Computed values

DFT-PBE predicts that ilmenite sodium niobate has a unit-cell volume (hexagonal axes, Z = 6) of 400.0 Å³. DFT-r2SCAN gives KZn2Ge2 (space group I4/mmm) a conventional cell volume of 204.0 Å³, a number of atoms in the cell of 10 and a volume per atom of 20.40 Å³. MS1 predicts that orthorhombic La$_2$Br$_4$ICl (space group Amm2, No. 38) has a cell volume (16 atoms) of 576.0 Å³ and a volume per atom of 36.00 Å³. DFT-r2SCAN predicts that hexagonal SrGa$_5$ (space group P6/mmm, No. 191) has a unit-cell volume of 125.3 Å³, a number of formula units Z of 1 and a volume per atom of 20.89 Å³. r²SCAN+U gives cubic Ca$_3$VO$_4$ (space group Pm$\bar{3}$m, No. 221) a cell volume (8 atoms) of 102.7 Å³. DFT-HSE06 predicts that monoclinic Rb$_2$HOBr (space group P2$_1$/m, No. 11) has a conventional cell volume of 271.6 Å³, a number of atoms in the cell of 10 and a volume per atom of 27.16 Å³. DFT-PBEsol gives orthorhombic MgIrRuMnC (space group Pmmm, No. 47) (remark: not the ground state) a unit cell volume (Z = 1) of 62.79 Å³. DFT-PBE predicts that beta-lithium phosphate has a unit cell volume of 158.8 Å³ and a number of formula units Z of 2. rev-vdW-DF2 predicts that rhombohedral MgSb(AsF$_3$)(BF$_4$)$_2$F$_3$ (space group R3, No. 146) has a conventional cell volume (hexagonal axes) of 772.4 Å³ and a number of atoms in the cell of 57. DFT-HSE06 predicts that Na3Al2(PO4)3 (space group Cc) has a conventional cell volume (80 atoms) of 884.8 Å³. PBE+D3(BJ) gives trigonal W$_2$SSe$_3$ (space group P3m1, No. 156) a cell volume of 115.3 Å³ and a number of atoms in the cell of 6. PBE+U predicts that monoclinic sodium trivanadate (space group P2$_1$/m, No. 11) has a volume of the unit cell (24 atoms) of 318.7 Å³ and a volume per atom of 13.28 Å³. PBEsol+U predicts that tetragonal Ba$_3$MgP$_2$O (space group P4/mmm, No. 123) has a cell volume (7 atoms) of 219.0 Å³ and a volume per atom of 31.29 Å³. DFT-HSE06 gives orthorhombic RuPdO$_4$ (space group Cmmm, No. 65) a volume of the conventional unit cell (12 atoms) of 124.5 Å³ and a volume per atom of 10.38 Å³. DFT-r2SCAN gives TiO (space group P-62m) a unit cell volume of 61.56 Å³, a number of formula units Z of 3 and a volume per atom of 10.26 Å³. DFT-r2SCAN predicts that trigonal MgCd$_3$SSe$_3$ (space group P3m1, No. 156) has a conventional cell volume (8 atoms) of 218.8 Å³ and a volume per atom of 27.35 Å³. vdW-DF-cx predicts that tetragonal strontium magnesium fluoride (space group P4/nmm, No. 129) has a volume of the conventional unit cell (Z = 2) of 160.0 Å³. HSEsol predicts that tetragonal LaAgF$_4$ (space group P4/mmm, No. 123) has a cell volume V (Z = 1) of 93.66 Å³. DFT-r2SCAN predicts that monoclinic Na$_3$TiF$_7$ (space group Cm, No. 8) has a unit-cell volume (Z = 2) of 278.3 Å³ and a volume per atom of 12.65 Å³. r²SCAN+U gives rhombohedral PbMnF$_6$ (space group R$\bar{3}$, No. 148) a cell volume (hexagonal axes, Z = 3) of 369.8 Å³. PET-OMAD-S (machine-learned potential) gives monoclinic HfRh$_2$Al$_5$ (space group Cm, No. 8) a conventional cell volume (Z = 2) of 247.6 Å³. DFT-PBE predicts that tetragonal lutetium tantalate (space group P$\bar{4}$m2, No. 115) has a conventional cell volume (6 atoms) of 68.14 Å³ and a volume per atom of 11.36 Å³. PET-OMat-S (machine-learned potential) gives trigonal TaMo$_7$N$_8$ (space group P3m1, No. 156) a unit cell volume (16 atoms) of 163.4 Å³. DFT-PBEsol gives BaLaC (space group P4/nmm) a volume of the unit cell (Z = 2) of 177.4 Å³.